According to HSE06, an aluminum atom occupying a silicon lattice site in larnite (dicalcium silicate) has a (−1/0) CTL above the VBM of 1.38 eV and a (−1/0) CTL below the CBM of 5.27 eV. According to r2SCAN with HSE06 band edges, a nitrogen atom occupying an oxygen lattice site in BaSr₂AlO₄F (#140) has a (−1/0) CTL above the VBM of 2.65 eV and a (−1/0) CTL below the CBM of 3.46 eV. According to HSE06, a chlorine atom occupying an oxygen lattice site in AgMoO₂(PO₄) (#14) (4e Wyckoff site, (x, y, z) = (0.04, 0.16, 0.76)) has a (0/+1) CTL above the VBM of 1.59 eV and a (0/+1) CTL below the CBM of 1.77 eV. At the HSE06 level, the scandium self-interstitial in Sc₂SeS₂ (#71) (remark: further charges may be stable) shows a (+2/+3) CTL above the VBM of 1.75 eV and a (+2/+3) CTL below the CBM of 0.38 eV. According to r2SCAN, the carbon interstitial in Zr₃₃.₃₃O₆₆.₆₇ glass (mean value for the sites sampled) (remark: the same calculation in HSE06 failed its lab check; a learned potential made the glass) has a (+3/+4) CTL above the VBM of 2.67 eV, a (+2/+3) CTL above the VBM of 1.48 eV, a (+1/+2) CTL above the VBM of 2.92 eV, a (0/+1) CTL above the VBM of 2.73 eV, a (−1/0) CTL above the VBM of 2.92 eV and a (−2/−1) CTL above the VBM of 2.78 eV. According to r2SCAN with HSE06 band edges, a magnesium atom occupying a lanthanum lattice site in BaLa₂PdO₅ (#127) (remark: further charges may be stable) has a (−1/0) CTL above the VBM of 0.67 eV and a (−1/0) CTL below the CBM of 3.60 eV. According to HSE06, a fluorine atom occupying a selenium lattice site in Rb₄Th₂(P₂Se₆)₃ (#2) (site multiplicity 2, Wyckoff letter i, coordinates 0.27, 0.03, 0.98) has a (−1/+1) CTL above the VBM of 1.42 eV and a (−1/+1) CTL below the CBM of 0.92 eV. At the r2SCAN with HSE06 band edges level, a sulfur vacancy defect in Ag₄HgGe₂S₇ (#9) (position 4a, x/a = 0.39, y/b = 0.19, z/c = 0.61) (remark: further charges may be stable) shows a (0/+2) CTL above the VBM of 0.53 eV and a (0/+2) CTL below the CBM of 1.09 eV. According to HSE06, Cl on O's site in clinoenstatite (MgSiO3) (P21/c) (site 4e at 0.13 0.02 0.74) (remark: further charges may be stable) has a (−1/+1) CTL above the VBM of 5.38 eV and a (−1/+1) CTL below the CBM of 1.35 eV. According to DD-RSH-CAM, an oxygen atom occupying a phosphorus lattice site in cadmium diphosphide (#98) (remark: further charges may be stable) has a (−1/+1) CTL above the VBM of 1.33 eV and a (−1/+1) CTL below the CBM of 0.12 eV. At the HSE06 level, a tellurium vacancy defect in Bi₃(TeO₆)(BO₃) (#173) shows a (+3/+4) CTL above the VBM of 0.20 eV, a (+3/+4) CTL below the CBM of 3.83 eV, a (−2/−1) CTL above the VBM of 1.57 eV, a (−2/−1) CTL below the CBM of 2.46 eV, a (−4/−2) CTL above the VBM of 1.90 eV and a (−4/−2) CTL below the CBM of 2.13 eV. According to r2SCAN, a carbon atom occupying an oxygen site in Ta₂₈.₅₇O₇₁.₄₃ glass (mean value for the sites sampled) (remark: the same calculation in HSE06 failed its lab check; a learned potential made the glass) has a (−2/0) CTL above the VBM of 2.58 eV and a (−2/+2) CTL above the VBM of 2.57 eV. At the DD-RSH-CAM level, a zirconium atom occupying a scandium lattice site in MgScGaO₄ (#74) (remark: further charges may be stable) shows a (0/+1) CTL above the VBM of 5.98 eV and a (0/+1) CTL below the CBM of 0.45 eV. According to r2SCAN with HSE06 band edges, a fluorine atom occupying a sulfur lattice site in wurtzstannite CZTS (position 2a, x/a = 0, y/b = 0.32, z/c = 0.87) (remark: further charges may be stable) has a (−1/+1) CTL above the VBM of 0.76 eV and a (−1/+1) CTL below the CBM of 0.46 eV. At the HSE06 level, the palladium interstitial in o-hafnium oxide (#29) (remark: further charges may be stable) shows a (+2/+4) CTL above the VBM of 1.10 eV, a (+2/+4) CTL below the CBM of 4.98 eV, a (+1/+2) CTL above the VBM of 2.46 eV, a (+1/+2) CTL below the CBM of 3.62 eV, a (0/+1) CTL above the VBM of 2.93 eV and a (0/+1) CTL below the CBM of 3.16 eV. At the r2SCAN+rVV10 with HSE06 band edges level, a zirconium vacancy defect in β-zirconium nitride bromide shows a (−4/−3) CTL above the VBM of 1.53 eV and a (−4/−3) CTL below the CBM of 0.83 eV. At the DD-RSH-CAM level, the titanium self-interstitial in Ca₂TiO₄ (#62) (remark: further charges may be stable) shows a (+3/+4) CTL above the VBM of 2.88 eV, a (+3/+4) CTL below the CBM of 4.77 eV, a (+2/+3) CTL above the VBM of 4.78 eV, a (+2/+3) CTL below the CBM of 2.87 eV, a (+1/+2) CTL above the VBM of 5.79 eV and a (+1/+2) CTL below the CBM of 1.86 eV. According to r2SCAN with HSE06 band edges, a sulfur vacancy defect in AgCd₂GaS₄ (#121) has a (0/+2) CTL above the VBM of 0.93 eV and a (0/+2) CTL below the CBM of 1.17 eV. At the r2SCAN with HSE06 band edges level, the arsenic self-interstitial in Ga₂₇As₂₆N (#1) shows a (0/+1) CTL above the VBM of 0.08 eV and a (0/+1) CTL below the CBM of 0.99 eV. According to r2SCAN with HSE06 band edges, the chromium interstitial in α-silicon nitride (#159) (remark: further charges may be stable) has a (+2/+3) CTL above the VBM of 0.07 eV, a (+2/+3) CTL below the CBM of 6.06 eV, a (+1/+2) CTL above the VBM of 2.06 eV, a (+1/+2) CTL below the CBM of 4.08 eV, a (−2/+1) CTL above the VBM of 5.36 eV and a (−2/+1) CTL below the CBM of 0.78 eV. According to HSE06, C on S's site in zinc-blende ZnS (F-43m) has a (−2/−1) CTL above the VBM of 2.03 eV and a (−2/−1) CTL below the CBM of 1.34 eV. At the r2SCAN with HSE06 band edges level, an oxygen atom occupying a phosphorus lattice site in LaSi₂P₆ (#36) (Wyck. 8b, frac. coords. 0.21 0.12 0.04) shows a (−1/+1) CTL above the VBM of 1.07 eV and a (−1/+1) CTL below the CBM of 0.39 eV. At the r2SCAN level, Ga on Al's site next to Zr on Al's site in alpha-Al2O3 (R-3c) shows a (−1/+1) CTL above the VBM of 5.27 eV. At the r2SCAN with HSE06 band edges level, a tin atom occupying a bismuth lattice site in BiCu₃S₃ (#19) shows a (−1/0) CTL above the VBM of 0.07 eV and a (−1/0) CTL below the CBM of 1.64 eV. According to DD-RSH-CAM, the nitrogen self-interstitial in chalcopyrite beryllium silicon nitride (#122) (remark: further charges may be stable) has a (−1/0) CTL above the VBM of 4.40 eV and a (−1/0) CTL below the CBM of 1.41 eV. According to r2SCAN with HSE06 band edges, a beryllium vacancy defect in BeZnSi₂As₄ (#82) has a (−1/0) CTL above the VBM of 0.22 eV, a (−1/0) CTL below the CBM of 1.54 eV, a (−2/−1) CTL above the VBM of 0.52 eV and a (−2/−1) CTL below the CBM of 1.25 eV. According to HSE06, the zirconium self-interstitial in La₄Zr₃O₁₂ (#1) has a (0/+1) CTL above the VBM of 4.61 eV, a (0/+1) CTL below the CBM of 0.86 eV, a (−1/0) CTL above the VBM of 4.79 eV, a (−1/0) CTL below the CBM of 0.68 eV, a (−2/−1) CTL above the VBM of 4.92 eV and a (−2/−1) CTL below the CBM of 0.55 eV. At the r2SCAN level, the carbon-beryllium pair (C_{N}–Be_{Al}) in wurtzite aluminum nitride (remark: Be_Al–C_N(+4) may not be converged) shows a (0/+4) CTL above the VBM of 0.37 eV. At the DD-RSH-CAM level, a nitrogen atom occupying a tellurium lattice site in Ag₂SnTe₂S (#36) shows a (−1/0) CTL above the VBM of 0.19 eV and a (−1/0) CTL below the CBM of 0.51 eV. According to HSE06, a nitrogen atom occupying an oxygen lattice site in MgTeO₄ (#13) (4g site at (0.28, 0.4, 0.07)) (remark: further charges may be stable) has a (−1/0) CTL above the VBM of 2.26 eV and a (−1/0) CTL below the CBM of 1.35 eV. According to r2SCAN with HSE06 band edges, antisite zinc on the arsenic sublattice in SrZn₂As₂ (#164) has a (+1/+2) CTL above the VBM of 0.03 eV, a (+1/+2) CTL below the CBM of 1.12 eV, a (0/+1) CTL above the VBM of 0.39 eV, a (0/+1) CTL below the CBM of 0.76 eV, a (−1/0) CTL above the VBM of 0.60 eV and a (−1/0) CTL below the CBM of 0.54 eV. According to HSE06, a boron vacancy defect in Li₄Ca(BO₃)₂ (#58) (remark: further charges may be stable) has a (−3/−1) CTL above the VBM of 3.69 eV and a (−3/−1) CTL below the CBM of 2.99 eV.